Computed values

lithium chloride (100) (Fm3̄m)/Zr₃GeO₈(001) (I4̄2m) interface / r2SCAN+rVV10 with HSE06 band edges / valence band discontinuity ΔEv (positive if higher in LiCl): 0.12 eV / conduction band discontinuity ΔEc (positive if higher in LiCl): 2.30 eV
Fm-3m GeTe(100) on F-43m CdSe(110) / r2SCAN+rVV10 with HSE06 band edges / valence band discontinuity ΔEv (positive if higher in GeTe): 1.55 eV / conduction band discontinuity ΔEc (positive if higher in GeTe): 0.44 eV
silver phosphate (100) (P4̄3n)/magnesium oxide (100) (Fm3̄m) interface / r2SCAN+rVV10 with HSE06 band edges / valence band discontinuity ΔEv (positive if higher in Ag₃PO₄): 0.26 eV / conduction band discontinuity ΔEc (positive if higher in Ag₃PO₄): -4.66 eV
magnesium dititanate (110) (Cmcm)/4H silicon carbide (112̄0) interface / r2SCAN+rVV10 with HSE06 band edges / valence band discontinuity ΔEv (positive if higher in MgTi₂O₅): -2.64 eV / conduction band discontinuity ΔEc (positive if higher in MgTi₂O₅): -1.33 eV
P63mc GaN(11-20) on P21/m HfS3(001) / r2SCAN+rVV10 with HSE06 band edges / valence band discontinuity ΔEv (positive if higher in GaN): 0.605 eV / conduction band discontinuity ΔEc (positive if higher in GaN): 1.87 eV
lead sulfide (111) (Fm3̄m)/cadmium selenide (101̄0) (P6₃mc) interface / r2SCAN+rVV10 with HSE06 band edges / valence band discontinuity ΔEv (positive if higher in PbS): 1.11 eV / conduction band discontinuity ΔEc (positive if higher in PbS): 0.101 eV
Bi₂Te₂Se(0001) (R3̄m)/AgScSe₂(101̄0) (P3̄m1) interface / r2SCAN+rVV10 with HSE06 band edges / valence band discontinuity ΔEv (positive if higher in Bi₂Te₂Se): -0.318 eV / conduction band discontinuity ΔEc (positive if higher in Bi₂Te₂Se): -1.37 eV
cadmium cyanamide (011̄2) (R3̄m)/zinc sulfide (100) (F4̄3m) interface / r2SCAN+rVV10 with HSE06 band edges / valence band discontinuity ΔEv (positive if higher in CdCN₂): -0.302 eV / conduction band discontinuity ΔEc (positive if higher in CdCN₂): -0.108 eV